Q: What does PET-MAD, harmonic, on a structure that the potential relaxed and DFT didn't give for TiS3 (P21/m) (remark: without LO-TO splitting)?
A: The highest-frequency Γ mode without LO–TO splitting is 578 1/cm.
Experiment gives TiS3 (P21/m) a highest zone-centre phonon of 559 cm⁻¹ (Ag diatomic S-S stretch, Raman).

Task: estimate the DFT-PBEsol result for Ag2ZnO2 (Ibam) (remark: without LO-TO splitting).
Answer: highest-frequency Γ mode without LO–TO splitting 620 1/cm

Task: estimate the DFT-PBEsol result for MnRuAl (P4/nmm, #129) (lattice parameters set to MnFeAl values) (remark: without LO-TO splitting).
Answer: highest-frequency Γ mode without LO–TO splitting 438 1/cm

Task: estimate the r2SCAN+U result for ZnMn$_{3}$F$_{8}$ (C222, #21) (remark: without LO-TO splitting).
Answer: highest-frequency Γ mode without LO–TO splitting 461 1/cm

Q: What does DFT-r2SCAN give for RhSbSe (P213) (remark: without LO-TO splitting)?
A: The highest-frequency Γ mode without LO–TO splitting is 243 1/cm.

Task: estimate the optPBE-vdW result for Fr$_{2}$MoAgI$_{6}$ (Fm$\bar{3}$m, #225) (remark: without LO-TO splitting).
Answer: highest-frequency Γ mode without LO–TO splitting 160 1/cm

Q: What does PET-OMAD-S (machine-learned potential) give for KNaZnCdSbAs (P3m1, #156) (remark: without LO-TO splitting)?
A: The highest-frequency Γ mode without LO–TO splitting is 210 1/cm.

Q: What does r2SCAN+rVV10 give for BaCuCrTe$_{3}$ (P2$_{1}$/m, #11) (remark: without LO-TO splitting)?
A: The highest-frequency Γ mode without LO–TO splitting is 226 1/cm.

Task: estimate the DFT-r2SCAN result for Cd2Zn2SeTe3 (R3m) (remark: without LO-TO splitting).
Answer: highest-frequency Γ mode without LO–TO splitting 196 1/cm

Task: estimate the PET-OMat-S (machine-learned potential) result for ZrCo$_{7}$ (Fm$\bar{3}$m, #225) (remark: without LO-TO splitting).
Answer: highest-frequency Γ mode without LO–TO splitting 292 1/cm

Q: What does PET-OMAD-S (machine-learned potential) give for Al4N3As (R-3m) (remark: without LO-TO splitting)?
A: The highest-frequency Γ mode without LO–TO splitting is 745 1/cm.

Task: estimate the DFT-HSE06 result for Ca$_{2}$SeH$_{2}$ (I4/mmm, #139) (remark: without LO-TO splitting).
Answer: highest-frequency Γ mode without LO–TO splitting 1038 1/cm

Task: estimate the DFT-r2SCAN result for Ba$_{2}$As (I4/mmm, #139) (+3% biaxial (100) strain at constant perpendicular cell length) (remark: without LO-TO splitting).
Answer: highest-frequency Γ mode without LO–TO splitting 123 1/cm

Q: What does HSE06+D3 give for γ-indium monoselenide (+3.38% shear, axes [1$\bar{1}$00] and [11$\bar{2}$0]) (remark: without LO-TO splitting)?
A: The highest-frequency Γ mode without LO–TO splitting is 230 1/cm.
As measured, unstrained InSe (γ (3R), R3m) has a highest zone-centre phonon of 225 cm⁻¹ (single crystal, A1 nonpolar mode, Raman scattering).

Q: What does r2SCAN+rVV10 give for strontium subnitride (Sr$_{2}$N) (R$\bar{3}$m, #166) (remark: without LO-TO splitting)?
A: The highest-frequency Γ mode without LO–TO splitting is 374 1/cm.

Task: estimate the DFT-r2SCAN result for NbGaF6 (P312) (-0.8% biaxial strain in the (0001) plane) (remark: doubtful: it relaxed to a cell whose proportions differ from the given one's by over 8%; without LO-TO splitting).
Answer: highest-frequency Γ mode without LO–TO splitting 660 1/cm

Q: What does r2SCAN+U give for KCe(SO$_{4}$)$_{2}$·H$_{2}$O (P2$_{1}$/c, #14) (remark: without LO-TO splitting)?
A: The highest-frequency Γ mode without LO–TO splitting is 3564 1/cm.

Task: estimate the DFT-r2SCAN result for MgZrO3 (R3c) (remark: without LO-TO splitting).
Answer: highest-frequency Γ mode without LO–TO splitting 739 1/cm

Q: What does PET-OMat-S (machine-learned potential) give for LaCoPb6 (P4/mmm) (remark: without LO-TO splitting)?
A: The highest-frequency Γ mode without LO–TO splitting is 125 1/cm.

Q: What does r2SCAN+U give for Ba$_{3}$Fe$_{2}$ZrO$_{9}$ (P$\bar{3}$m1, #164) (remark: has imaginary modes; without LO-TO splitting)?
A: The highest-frequency Γ mode without LO–TO splitting is 724 1/cm.

Q: What does MACE-MPA-0 (machine-learned potential) give for Ga2SnGeO7 (Cm) (remark: without LO-TO splitting)?
A: The highest-frequency Γ mode without LO–TO splitting is 826 1/cm.

Task: estimate the rVV10 result for C$_{6}$Br$_{4}$O$_{6}$Ru$_{2}$ (C2/m, #12) (at 1 GPa) (remark: without LO-TO splitting).
Answer: highest-frequency Γ mode without LO–TO splitting 2088 1/cm

Task: estimate the r2SCAN+U result for TbNi(SO4)(OH)3 (P212121) (remark: without LO-TO splitting).
Answer: highest-frequency Γ mode without LO–TO splitting 3800 1/cm

Task: estimate the DFT-r2SCAN result for Mg$_{2}$CdZn$_{3}$Te$_{6}$ (P3m1, #156) (remark: without LO-TO splitting).
Answer: highest-frequency Γ mode without LO–TO splitting 289 1/cm